{"formula": "CaZnFe(AsO4)2(O2)", "sg": "P-1", "case": "(001) surface plane, outermost layer a half-occupied layer of CaO2, subsurface As, from the bulk band edges", "xc": "r2SCAN+U", "E_vac − E_CBM [eV]": 5.65}
{"formula": "Ga6PAs5(100) surface", "sg": "C2", "case": "film thickness 17.9 Å", "xc": "GGA-PBEsol", "E_vac − E_CBM [eV]": 4.14}
{"formula": "AgAuS4(010) surface", "sg": "P2/c", "case": "outermost layer Ag, subsurface 2 S, from the bulk band edges", "xc": "HSE", "E_vac − E_CBM [eV]": 4.24}
{"formula": "SrNi2Fe(PO4)3(110) surface", "sg": "Imma", "case": "outermost layer a half-occupied layer of Fe, subsurface O, from the bulk band edges", "xc": "r2SCAN+U", "E_vac − E_CBM [eV]": 4.40}
{"formula": "Ho7PtI12", "sg": "R-3", "case": "(31-42) surface, ending in Ho over Ho5PtI12, from the bulk band edges", "xc": "r2SCAN+rVV10", "remark": "4f levels left out", "E_vac − E_CBM [eV]": 3.20}
{"formula": "Ba2LaAlSe5", "sg": "Cmc21", "case": "(010) surface, ending in LaSe over Se, from the bulk band edges", "xc": "HSE", "E_vac − E_CBM [eV]": 3.08}
{"formula": "ordered InP0.2As0.4Sb0.4(100) surface", "sg": "I-4m2", "case": "film thickness 4.4 Å", "xc": "r²SCAN", "E_vac − E_CBM [eV]": 3.77}
{"formula": "Zn3BeS4(102) surface", "sg": "I-42m", "case": "outermost layer S, subsurface Zn3BeS2, from the bulk band edges", "xc": "HSE", "E_vac − E_CBM [eV]": 2.83}
{"formula": "PbSnTe2", "sg": "R3m", "case": "(10-14) surface, ending in Pb over Te, from the bulk band edges", "xc": "HSE", "E_vac − E_CBM [eV]": 3.98}
{"formula": "Ba5Nb4O15", "sg": "P-3m1", "case": "(10-10) surface, ending in half a plane of O over Ba2NbO2, from the bulk band edges", "xc": "HSE", "E_vac − E_CBM [eV]": 2.21}
{"formula": "NaAgF4(001) surface", "sg": "I4/mcm", "case": "outermost layer a half-occupied layer of Na, subsurface 2 F, from the bulk band edges", "xc": "HSE", "E_vac − E_CBM [eV]": 4.41}
{"formula": "Be2Sn2AsP3", "sg": "C2", "case": "(11-1) surface, ending in P over BeSn, from the bulk band edges", "xc": "HSE", "E_vac − E_CBM [eV]": 4.07}